Calculated properties

Al1 Sc3 Zn1 (space group Cmcm); r2SCAN; T_ord (mean field) 486 K; θCW 486 K; bandwidth of the spin-wave dispersion 708 meV
CaMg14VO16 (space group Pmmm); r2SCAN; T_ord (mean field) 176 K; θCW -174 K; bandwidth of the spin-wave dispersion 31 meV; highest magnon speed 20 km/s
As3 Sc4 (space group I-43d); r2SCAN; T_ord (mean field) 574 K; θCW 574 K; bandwidth of the spin-wave dispersion 782 meV
Ni3 Ru1 V4 Zr4 (space group Amm2); r2SCAN; T_ord (mean field) 320 K
Fe1 Mn1 Ti4 (space group P4/mmm); r2SCAN; T_ord (mean field) 1040 K; θCW 993 K
V2O2F3 (space group P-1); r²SCAN+U; T_ord (mean field) 196 K; θCW 127 K; bandwidth of the spin-wave dispersion 158 meV
F5 Li1 Tc1 (space group C2/c); r2SCAN; T_ord (mean field) 77 K; θCW -77 K; bandwidth of the spin-wave dispersion 13 meV; highest magnon speed 7.7 km/s
TiBrCl2 (space group Amm2); r²SCAN+U+rVV10; T_ord (mean field) 619 K; θCW -459 K; bandwidth of the spin-wave dispersion 361 meV; highest magnon speed 160 km/s
Ba2BiPtO6 (space group Fm-3m); r2SCAN; T_ord (mean field) 90 K; θCW 90 K; bandwidth of the spin-wave dispersion 111 meV
humboldtine (FeC₂O₄·2H₂O); r²SCAN+U+rVV10; T_ord (mean field) 23 K; θCW -23 K; bandwidth of the spin-wave dispersion 2.9 meV; highest magnon speed 2.4 km/s
Y2Ag5F12 (space group C2/m); r2SCAN; T_ord (mean field) 29 K; θCW -23 K
Ge1 Y3 Zn3 (space group Imm2); r2SCAN; T_ord (mean field) 156 K; θCW 151 K
VTe2 (space group C2/m); r2SCAN; T_ord (mean field) 613 K; θCW 613 K; bandwidth of the spin-wave dispersion 439 meV
Cd2 F9 Fr3 K1 (space group P-3m1); r2SCAN; T_ord (mean field) 204 K; θCW 201 K; bandwidth of the spin-wave dispersion 1550 meV
Co1 Cu2 Zr3 (space group Cmmm); r2SCAN; T_ord (mean field) 488 K; θCW 488 K
Co1 Ga2 La1 (space group Cmmm); r2SCAN; T_ord (mean field) 636 K; θCW -365 K
Co6 Pd1 Y12 (space group Im-3); r2SCAN; T_ord (mean field) 273 K; θCW 273 K
Mn1 Se6 Sn5 (space group C2/m); r²SCAN+rVV10; T_ord (mean field) 21 K; θCW -36 K; bandwidth of the spin-wave dispersion 2.9 meV
AgVAsO6 (space group C2/c); r2SCAN; T_ord (mean field) 165 K; θCW -190 K; bandwidth of the spin-wave dispersion 94 meV; highest magnon speed 78 km/s; spin-wave velocity along the slowest direction 8.5 km/s
Ag3 O12 Ti4 Y1 (space group Im-3); r2SCAN; T_ord (mean field) 95 K; θCW 95 K; bandwidth of the spin-wave dispersion 102 meV
Ca2 Mn2 O5 (space group Pbam); r2SCAN; T_ord (mean field) 572 K; θCW -405 K; highest magnon speed 26 km/s
Hg3MnBr8 (space group R-3m); r²SCAN+U+rVV10; T_ord (mean field) 2.0 K; θCW -6.0 K
Sr3TiTaO7 (space group Imm2); r2SCAN; T_ord (mean field) 383 K; θCW 380 K
Zn4MnO5 (space group Cm); r2SCAN; T_ord (mean field) 322 K; θCW -312 K; bandwidth of the spin-wave dispersion 34 meV